Simulation summary

Q: What does r2SCAN with HSE06's shift give for amorphous Ge$_{22}$Si$_{25}$Te$_{53}$ (remark: a learned potential made the glass; this method failed a lab check: Tauc gap, between like materials)?
A: The calculated E$_g$ (Tauc) is 0.927 eV.

Q: What does r2SCAN with HSE06's shift give for amorphous (HfO$_2$)$_{0.788}$(Al$_2$O$_3$)$_{0.212}$ (remark: a learned potential made the glass)?
A: The calculated E$_g$ (Tauc) is 5.713 eV and the real part of the refractive index at 633 nm is 1.970.

Task: estimate the r2SCAN with HSE06's shift result for amorphous Ge48In11S25Se16 (remark: a learned potential made the glass; this method failed a lab check: Tauc gap, between like materials).
Answer: calculated E$_g$ (Tauc) 0.614 eV

Task: estimate the r2SCAN with HSE06's shift result for amorphous (Y$_2$O$_3$)$_{0.504}$(ZrO$_2$)$_{0.374}$(La$_2$O$_3$)$_{0.122}$ (remark: a learned potential made the glass).
Answer: calculated E$_g$ (Tauc) 5.251 eV and real part of the refractive index at 633 nm 2.032

Task: estimate the r2SCAN with HSE06's shift result for amorphous Ge$_6$Sb$_{50}$Te$_{28}$S$_{16}$ (remark: a learned potential made the glass; this method failed a lab check: Tauc gap, between like materials).
Answer: calculated E$_g$ (Tauc) 0.607 eV